DFT results

[HSE06] ordered Mg0.25Hg0.25Cd0.5S in I-42m, lithium incorporated on the cadmium sublattice: transition level above valence band (+1/-1) = 0.52 eV, transition level below conduction band (+1/-1) = 1.69 eV
[HSE06] MgCdTe2 in R3m, interstitial H: transition level above valence band (+1/-1) = 1.17 eV, transition level below conduction band (+1/-1) = 1.05 eV
[DD-RSH-CAM] ordered CuIn0.5Ga0.5S2 in I-4, vacant copper site, on the 2a site, fractional coordinates 0, 0, 0: transition level above valence band (0/-1) = 0.75 eV, transition level below conduction band (0/-1) = 1.49 eV
[HSE06] Sr2BiScO6 in P21/c, Sn on Bi's site: transition level above valence band (+2/+1) = 0.07 eV, transition level below conduction band (+2/+1) = 3.64 eV, transition level above valence band (+1/-1) = 0.83 eV, transition level below conduction band (+1/-1) = 2.87 eV
[r²SCAN with HSE06 band edges] wurtz-kesterite Ag2ZnSiS4, iron incorporated on the zinc sublattice: transition level above valence band (+1/0) = 0.84 eV, transition level below conduction band (+1/0) = 2.11 eV, transition level above valence band (0/-1) = 2.58 eV, transition level below conduction band (0/-1) = 0.38 eV
[r²SCAN+rVV10 with HSE06 band edges] chalcopyrite In0.5Al0.5As in I-42d, iron incorporated on the indium sublattice: transition level above valence band (0/-1) = 0.93 eV, transition level below conduction band (0/-1) = 0.71 eV
[r²SCAN+rVV10 with HSE06 band edges] Bi4(P2Se6)3 in P-1, antimony incorporated on the selenium sublattice, 2i site at (0.39, 0.83, 0.93) (remark: further charges may be stable): transition level above valence band (+3/+1) = 0.54 eV, transition level below conduction band (+3/+1) = 1.50 eV, transition level above valence band (+1/-1) = 0.99 eV, transition level below conduction band (+1/-1) = 1.05 eV
[HSE06] Ca2Sb2S5 in P21/c, tellurium incorporated on the antimony sublattice, at (0.38, 0.66, 0.95) on a 4e lattice site: transition level above valence band (+1/-1) = 1.36 eV, transition level below conduction band (+1/-1) = 0.78 eV, transition level above valence band (-1/-3) = 1.69 eV, transition level below conduction band (-1/-3) = 0.46 eV
[r²SCAN with HSE06 band edges] wurtzite gallium(III) nitride, copper incorporated on the gallium sublattice: transition level above valence band (0/-1) = 1.51 eV, transition level below conduction band (0/-1) = 1.68 eV, transition level above valence band (-1/-2) = 2.78 eV, transition level below conduction band (-1/-2) = 0.41 eV
[r²SCAN with HSE06 band edges] CsNaTiO3 in Cmcm, titanium-on-sodium antisite defect: transition level above valence band (0/-1) = 4.73 eV
[r²SCAN+rVV10 with HSE06 band edges] BaB2Se4 in Cccm, native barium interstitial (remark: further charges may be stable): transition level above valence band (+2/+1) = 1.60 eV, transition level below conduction band (+2/+1) = 0.94 eV
[r²SCAN with HSE06 band edges] antimony trisulfate in P21/c, nitrogen incorporated on the oxygen sublattice, at (0.16, 0.56, 0.4) on a 4e lattice site: transition level above valence band (+1/0) = 1.20 eV, transition level below conduction band (+1/0) = 4.38 eV, transition level above valence band (0/-1) = 1.30 eV, transition level below conduction band (0/-1) = 4.28 eV
[DD-RSH-CAM] Bi2In4S9 in P-3c1, tin incorporated on the indium sublattice, 4d position, fractional coordinates 1/3, 2/3, 0.02 (remark: further charges may be stable): transition level above valence band (+1/-1) = 1.51 eV, transition level below conduction band (+1/-1) = 0.53 eV
[HSE06] lithium hafnate in C2/c, lithium-on-hafnium antisite defect: transition level above valence band (-2/-3) = 1.44 eV, transition level below conduction band (-2/-3) = 4.58 eV
[r²SCAN with HSE06 band edges] SrB2S4 in P21/c, lithium incorporated on the strontium sublattice (remark: further charges may be stable): transition level above valence band (0/-1) = 0.53 eV, transition level below conduction band (0/-1) = 3.30 eV
[DD-RSH-CAM] wolframite-type magnesium molybdate, interstitial hydrogen (remark: further charges may be stable): transition level above valence band (+1/0) = 3.86 eV, transition level below conduction band (+1/0) = 1.19 eV
[HSE06] monoclinic hafnium dioxide, scandium incorporated on the hafnium sublattice adjacent to fluorine incorporated on the oxygen sublattice (remark: at or just beyond a band edge in HSE06): transition level above valence band (-1/-2) = 5.83 eV, transition level below conduction band (-1/-2) = -0.14 eV
[HSE06] BeZnSi2As4 in I-4, oxygen incorporated on the arsenic sublattice: transition level above valence band (+1/-1) = 0.91 eV, transition level below conduction band (+1/-1) = 0.85 eV
[r²SCAN with HSE06 band edges] Ba3ZnON2 in P4/mmm, sulfur incorporated on the nitrogen sublattice (remark: further charges may be stable): transition level above valence band (+1/0) = 1.29 eV, transition level below conduction band (+1/0) = 0.00 eV
[HSE06] ordered Cd0.5Zn0.5Te in P-4m2, interstitial hydrogen: transition level above valence band (+1/-1) = 1.11 eV, transition level below conduction band (+1/-1) = 0.71 eV
[r²SCAN with HSE06 band edges] Ca4GeP4 in P42/nmc, vacant calcium site (remark: further charges may be stable): transition level above valence band (+2/-2) = 0.53 eV, transition level below conduction band (+2/-2) = 0.28 eV
[HSE06] P2O5 in Fdd2, Cl on O's site, site 16b at 0.08 0.31 0.02: transition level above valence band (+1/-1) = 4.66 eV, transition level below conduction band (+1/-1) = 2.96 eV
[HSE06] Rb4Mg3H10 in Cmce, vacant rubidium site, 8f (0, 0.24, 0.1): transition level above valence band (+1/-1) = 1.76 eV, transition level below conduction band (+1/-1) = 2.71 eV
[HSE06] tin(IV) sulfide in Fd-3m, cobalt incorporated on the tin sublattice: transition level above valence band (+2/0) = 0.43 eV, transition level below conduction band (+2/0) = 1.64 eV, transition level above valence band (0/-1) = 0.80 eV, transition level below conduction band (0/-1) = 1.28 eV